{"compound": "gamma′-Pt3Al", "system": "-1.6% biaxial strain in the (110) plane", "method": "SevenNet-0 (machine-learned potential)", "energy relative to the unstrained cell [meV/atom]": 5.486, "mean in-plane stress, positive in tension [GPa]": -3.570}
{"compound": "orthorhombic In4GaSb5", "space_group": "No. 44", "system": "+2.4% biaxial strain in the (001) plane, other dimensions held", "method": "r2SCAN", "energy relative to the unstrained cell [meV/atom]": 11.34, "mean in-plane stress, positive in tension [GPa]": 2.134}
{"compound": "In4AlP4Sb", "space_group": "Imm2", "system": "+1.5% biaxial strain in the (001) plane", "method": "LAK", "energy relative to the unstrained cell [meV/atom]": 3.297, "mean in-plane stress, positive in tension [GPa]": 1.370}
{"compound": "YSc2AlN4", "space_group": "R-3m", "system": "+0.8% biaxial strain in the (10-10) plane", "method": "r2SCAN+D3(BJ)-ATM", "energy relative to the unstrained cell [meV/atom]": 1.935, "mean in-plane stress, positive in tension [GPa]": 3.377}
{"compound": "fluorite calcium fluoride", "system": "+1.12% shear strain between [110] and [001]", "method": "LDA", "energy relative to the unstrained cell [meV/atom]": 0.267, "shear stress [GPa]": 0.432}
{"compound": "tetragonal Ba3PtO4", "space_group": "No. 139", "system": "+1% biaxial strain in the (001) plane, other dimensions held", "method": "r2SCAN", "energy relative to the unstrained cell [meV/atom]": 3.577, "mean in-plane stress, positive in tension [GPa]": 3.085}
{"compound": "monoclinic SbTe5", "space_group": "No. 10", "system": "+3% biaxial strain in the (001) plane, other dimensions held", "method": "PET-OMAD-S (machine-learned potential)", "energy relative to the unstrained cell [meV/atom]": 15.09, "mean in-plane stress, positive in tension [GPa]": 2.381}
{"compound": "Ba2ZnF6", "space_group": "P-3m1", "system": "+1.5% uniaxial strain along [0001], other dimensions held", "method": "LDA", "energy relative to the unstrained cell [meV/atom]": 1.510, "uniaxial stress, positive in tension [GPa]": 2.354}
{"compound": "cubic IrPdCuGa", "space_group": "No. 216", "system": "-2% biaxial strain in the (001) plane", "method": "PET-MAD-S 1.6 (machine-learned potential)", "energy relative to the unstrained cell [meV/atom]": 4.502, "mean in-plane stress, positive in tension [GPa]": -2.387}
{"compound": "rhombohedral Ba2CoB2O6", "space_group": "No. 166", "system": "+3.6% biaxial strain in the (0001) plane", "method": "r2SCAN", "remark": "doubtful", "energy relative to the unstrained cell [meV/atom]": 27.93}
{"compound": "tetragonal In3Al2P5", "space_group": "No. 119", "system": "+2% biaxial strain in the (001) plane, other dimensions held", "method": "GFN1-xTB (tight binding)", "energy relative to the unstrained cell [meV/atom]": 8.894, "mean in-plane stress, positive in tension [GPa]": 2.792}
{"compound": "tetragonal NaAgAl2S4", "space_group": "No. 82", "system": "-1% biaxial strain in the (001) plane", "method": "CHGNet 0.3.0 (machine-learned potential)", "energy relative to the unstrained cell [meV/atom]": 0.253, "mean in-plane stress, positive in tension [GPa]": -0.197}
{"compound": "HgZnSSe", "space_group": "R3m", "system": "+3% biaxial strain in the (0001) plane", "method": "r2SCAN", "energy relative to the unstrained cell [meV/atom]": 11.00, "mean in-plane stress, positive in tension [GPa]": 2.568}
{"compound": "monoclinic antimony sulfide", "space_group": "No. 14", "system": "-1.6% biaxial strain in the (010) plane", "method": "r2SCAN+D3(BJ)", "energy relative to the unstrained cell [meV/atom]": 2.967, "mean in-plane stress, positive in tension [GPa]": -1.165}
{"compound": "CsTiO6Cl", "space_group": "P312", "system": "-1.2% biaxial strain in the (0001) plane", "method": "LDA", "energy relative to the unstrained cell [meV/atom]": 3.796, "mean in-plane stress, positive in tension [GPa]": -3.163}
{"compound": "rhombohedral AlBP2", "space_group": "No. 160", "system": "+2.4% shear strain between [1-100] and [0001]", "method": "PBEsol", "energy relative to the unstrained cell [meV/atom]": 1.704, "shear stress [GPa]": 1.428}
{"compound": "tetragonal Ti4TaAl5", "space_group": "No. 123", "system": "-0.8% biaxial strain in the (001) plane", "method": "MACE-MPA-0 (machine-learned potential)", "energy relative to the unstrained cell [meV/atom]": 1.244, "mean in-plane stress, positive in tension [GPa]": -1.552}
{"compound": "triclinic TiTeSe2S2", "space_group": "No. 2", "system": "+3.6% biaxial strain in the (100) plane, other dimensions held", "method": "LDA", "energy relative to the unstrained cell [meV/atom]": 17.20, "mean in-plane stress, positive in tension [GPa]": 3.136}
{"compound": "orthorhombic TaPd5", "space_group": "No. 65", "system": "+0.8% biaxial strain in the (010) plane", "method": "MACE-MPA-0 (machine-learned potential)", "energy relative to the unstrained cell [meV/atom]": 1.471, "mean in-plane stress, positive in tension [GPa]": 1.855}
{"compound": "cubic iridium oxide", "space_group": "No. 205", "system": "+1.5% biaxial strain in the (001) plane", "method": "PET-OMat-S (machine-learned potential)", "energy relative to the unstrained cell [meV/atom]": 6.236, "mean in-plane stress, positive in tension [GPa]": 6.611}
{"compound": "tetragonal calcium squarate", "space_group": "No. 141", "system": "-0.8% uniaxial strain along [100]", "method": "CHGNet 0.3.0 (machine-learned potential)", "energy relative to the unstrained cell [meV/atom]": 0.209, "uniaxial stress, positive in tension [GPa]": -0.630}
{"compound": "monoclinic K4NiPdS4", "space_group": "No. 12", "system": "-1.2% biaxial strain in the (001) plane", "method": "MACE-MPA-0+D3(BJ) (machine-learned potential)", "energy relative to the unstrained cell [meV/atom]": 1.156, "mean in-plane stress, positive in tension [GPa]": -0.689}
{"compound": "LiInTe2", "space_group": "P-3m1", "system": "+1.5% uniaxial strain along [11-20]", "method": "r2SCAN", "energy relative to the unstrained cell [meV/atom]": 0.954, "uniaxial stress, positive in tension [GPa]": 0.722}
{"compound": "Hf3Zr3GeSi2", "space_group": "P-62m", "system": "+0.5% biaxial strain in the (11-20) plane", "method": "PET-OMat-S (machine-learned potential)", "energy relative to the unstrained cell [meV/atom]": 0.565, "mean in-plane stress, positive in tension [GPa]": 0.940}